Compound, Space group, System, Method, Remark, Result
KLaBaF6, P-6, on the lattice of KLaPbF6, HSE06, -, lowest optical phonon frequency at Γ (imaginary shown as negative) 25.10 cm⁻¹
Ca₅VO₆, "C2/m, no. 12", -, HSE06, not the ground state, lowest optical phonon frequency at Γ (imaginary shown as negative) 185.8 cm⁻¹
TiPtS₂Se₂, "P3m1, no. 156", -2% uniaxial strain along [1-100], r²SCAN+D3(BJ), -, lowest optical phonon frequency at Γ (imaginary shown as negative) 29.18 cm⁻¹
MgIn₂P₂, "R3̄m, no. 166", -, r2SCAN, -, lowest optical phonon frequency at Γ (imaginary shown as negative) 65.20 cm⁻¹
Nb3WSn2, Amm2, -, PET-OMat-S (machine-learned potential), -, lowest optical phonon frequency at Γ (imaginary shown as negative) 90.96 cm⁻¹
TaMo₅, "P2/m, no. 10", -1% uniaxial strain along [100], CHGNet 0.3.0 (machine-learned potential), -, lowest optical phonon frequency at Γ (imaginary shown as negative) 56.91 cm⁻¹
Mn₃Co₄Ge, "I4/mmm, no. 139", -0.8% biaxial strain in the (100) plane, PBEsol, -, lowest optical phonon frequency at Γ (imaginary shown as negative) 170.7 cm⁻¹
C₅H₃ClN₂O₂, "P1, no. 1", at 6 GPa, r²SCAN+D3(BJ), -, lowest optical phonon frequency at Γ (imaginary shown as negative) 87.35 cm⁻¹
NaGeAs, R3m, -, PBEsol, -, lowest optical phonon frequency at Γ (imaginary shown as negative) 100.4 cm⁻¹
CdGaSbTe, R3m, -, SevenNet-0 (machine-learned potential), -, lowest optical phonon frequency at Γ (imaginary shown as negative) 35.93 cm⁻¹
TaSi₂, "Cmcm, no. 63", -, r2SCAN, -, lowest optical phonon frequency at Γ (imaginary shown as negative) 75.22 cm⁻¹
CaGeAs₂O₈, "C2/m, no. 12", -, PBEsol, -, lowest optical phonon frequency at Γ (imaginary shown as negative) -31.00 cm⁻¹; ε∞ (isotropic average) 3.523; orientationally averaged refractive index in the long-wavelength limit 1.877
LiCaBN₂, "I4̄m2, no. 119", -, PBEsol, -, lowest optical phonon frequency at Γ (imaginary shown as negative) 115.6 cm⁻¹; ε∞ (isotropic average) 3.205; orientationally averaged refractive index in the long-wavelength limit 1.790; Δn (ne − no) 0.195
CaNiLiGa, "R3m, no. 160", on the lattice of SrNiLiGa, PET-OMat-S (machine-learned potential), -, lowest optical phonon frequency at Γ (imaginary shown as negative) 102.5 cm⁻¹
CaLuZn₄, "F4̄3m, no. 216", -, PET-OMat-S (machine-learned potential), -, lowest optical phonon frequency at Γ (imaginary shown as negative) 95.91 cm⁻¹
BTeF, "R3m, no. 160", -, PET-MAD-S 1.6+D3(BJ) (machine-learned potential), -, lowest optical phonon frequency at Γ (imaginary shown as negative) 192.9 cm⁻¹; orientation-averaged phonon thermal conductivity at 300 K 13.26 W/(m·K); phonon thermal conductivity κph in the plane normal to c at 300 K 18.62 W/(m·K); c-axis phonon thermal conductivity κph at T = 300 K 2.520 W/(m·K); average κL at 300 K (isotopically pure) 13.75 W/(m·K)
α-PbO2-type SnO₂, -, -, BLYP, -, lowest optical phonon frequency at Γ (imaginary shown as negative) 134.5 cm⁻¹
Sc₃S₂, "R3̄m, no. 166", +6.75% shear strain between [11-20] and [0001], PET-OMat-S (machine-learned potential), -, lowest optical phonon frequency at Γ (imaginary shown as negative) 107.9 cm⁻¹
RbK₂AgO₂, "I4/mmm, no. 139", -, PET-OMat-S (machine-learned potential), -, lowest optical phonon frequency at Γ (imaginary shown as negative) 38.66 cm⁻¹
IrAuCu₂, "R3m, no. 160", on the lattice of NiAuCu2, PET-OMat-S (machine-learned potential), -, lowest optical phonon frequency at Γ (imaginary shown as negative) 65.74 cm⁻¹
PdInSn4, P4/mmm, -, PET-OMAD-S (machine-learned potential), -, lowest optical phonon frequency at Γ (imaginary shown as negative) 40.11 cm⁻¹
Cu4SnPbTe6, Cm, -, r2SCAN, -, lowest optical phonon frequency at Γ (imaginary shown as negative) 34.08 cm⁻¹
Pb₂SiO₄, "I4/mmm, no. 139", -, HSE06, -, lowest optical phonon frequency at Γ (imaginary shown as negative) -102.4 cm⁻¹
CuZn₃Te₄, "P4̄3m, no. 215", +1% biaxial strain in the (110) plane, MACE-MPA-0 (machine-learned potential), -, lowest optical phonon frequency at Γ (imaginary shown as negative) 51.54 cm⁻¹